Computed values

Crystal & Symmetry & System & Functional & Remark & Electron band mass [m_e] \\
\hline
MgSb$_{2}$F$_{8}$ & C2/m & - & r²SCAN+rVV10 & - & 1.20 \\
BaSrZrTiO6 & F-43m & +3% uniaxial strain along [001] & r2SCAN & - & 0.67 \\
AcGaF$_{6}$ & R$\bar{3}$m & - & PBEsol & - & 0.47 \\
CuMnPa$_{2}$O$_{8}$ & P1 & - & r2SCAN & - & 8.40 \\
In$_{4}$Se$_{3}$S$_{3}$ & Cm & - & optB88-vdW & doubtful & 0.35 \\
ZnAs$_{2}$O$_{4}$ & P4$_{2}$/mbc & - & r2SCAN & - & 1.07 \\
ZrPt$_{2}$S$_{6}$ & C2/m & - & rVV10 & - & 0.77 \\
tetragonal C₄H₆AgN₃ & I4̄2d, no. 122 & - & r²SCAN+rVV10 & - & 3.80 \\
Ba$_{6}$La$_{2}$Ga$_{4}$O$_{15}$ & Cc & - & r2SCAN & - & 0.48 \\
Ca$_{2}$CuO$_{2}$I$_{2}$ & I4/mmm & - & r²SCAN+rVV10 & - & 1.30 \\
YInCO & P6$_{3}$mc & - & r2SCAN & - & 0.29 \\
Sr$_{2}$Cu(PO$_{4}$)$_{2}$ & C2/m & - & r2SCAN & - & 13.00 \\
C$_{30}$H$_{24}$N$_{4}$ & P$\bar{1}$ & - & r²SCAN+rVV10 & - & 17.00 \\
Bi$_{2}$O$_{3}$ & Fdd2 & - & r2SCAN & - & 1.10 \\
CaSiP$_{2}$ & I$\bar{4}$2d & - & r2SCAN & - & 0.64 \\
RbPaOS$_{2}$ & P2$_{1}$/m & - & r²SCAN+rVV10 & - & 26.00 \\
HgZnO$_{2}$ & R$\bar{3}$m & -2.4% biaxial strain in the (10-10) plane, other dimensions held & PBEsol & doubtful & 0.39 \\
NaP4N7 & Pmn21 & - & r2SCAN & - & 1.30 \\
LuAuOSe & Cmme & - & r²SCAN+SOC & - & 0.84 \\
MgGaCrO$_{4}$ & P4$_{1}$22 & - & r²SCAN+U & - & 0.67 \\
Na$_{2}$C$_{6}$O$_{6}$S$_{2}$Cl$_{4}$·2H$_{2}$O & P2$_{1}$/c & - & r²SCAN+rVV10 & - & 6.70 \\
stannite-type CuMn2InSe4 & I-42m & +0.5% uniaxial strain along [110] & PBEsol & - & 0.26 \\
HfSeBr$_{2}$ & R3m & - & r2SCAN & doubtful & 1.79 \\
CTe$_{2}$ & Pbcn & +1.6% biaxial strain in the (001) plane & HSE06+D3 & doubtful & 0.78 \\